Simulation summary

[PBEsol] TiWP2 (P-3m1): density of states within about 0.2 eV of the Fermi level = 0.408 states/eV per atom, mean Fermi velocity = 3.222 10⁵ m/s, shear modulus (Hill average) = 133.4 GPa, Young's modulus (Hill average) = 326.6 GPa, elastic constant C11 = 292.1 GPa, elastic constant C12 = 100.9 GPa
[r2SCAN] SrMg₂Rh (Cmcm): bulk modulus = 41 GPa
[r2SCAN] Ti2Co3CuGa2 (P42/mcm): energy of formation = -0.4 eV per atom
[PBEsol] CsTi4Ta6In4 (P4/mmm): net moment = 0.0 μB per atom
[HSE06] Zr₂Al₂O₇ glass, C at the O position, site-averaged (remark: this method failed its lab check; a learned potential made the glass): transition level above valence band (-1/-2) = 3.46 eV, transition level below conduction band (-1/-2) = 1.81 eV, transition level above valence band (+2/0) = 3.00 eV, transition level below conduction band (+2/0) = 2.27 eV, transition level above valence band (+1/-1) = 3.35 eV, transition level below conduction band (+1/-1) = 1.93 eV
[r2SCAN] Au2CuIn (I-4m2): absorption of a small sphere in water (400 to 700 nm) = 18 μm²/μm³, absorption of a small sphere in water (700 to 1350 nm) = 2.4 μm²/μm³
[HSE06] TaNbTi (Imma), on the lattice of TaNbMn (remark: doubtful: it relaxed to a cell whose proportions differ from the given one's by over 8%): lowest optical phonon at the zone centre (negative if imaginary) = -101.9 cm⁻¹
[r2SCAN] Na₄PrEr₃S₈ (R-3m): energy of formation = -2.1 eV per atom
[r2SCAN] Zr5In2C3 (R-3m): interband ε2 (0.5 eV) = 31, interband ε2 (0.75 eV) = 25, interband ε2 (1 eV) = 23, interband ε2 (1.25 eV) = 18, interband ε2 (1.5 eV) = 17, interband ε2 (2 eV) = 18
[r²SCAN with HSE06 band edges] pyrite-type PtP2 (Pa-3), As on P's site, in the growth that favours it most: formation energy with Fermi level at valence band top (charge 0) = 0.18 eV
[r²SCAN+rVV10] Rb2Ce2HfS6 (C2/m): sizes of spin moments (with spin-orbit coupling, Ce) = 0.96 μB, net spin moment (with spin-orbit coupling) = 1.98 μB per formula unit
[r2SCAN] NiAuIn₂ (0001) surface (P-3m1), top layer a half layer of Au, then In: outer atoms move out from slab middle (Au) = -0.18 Å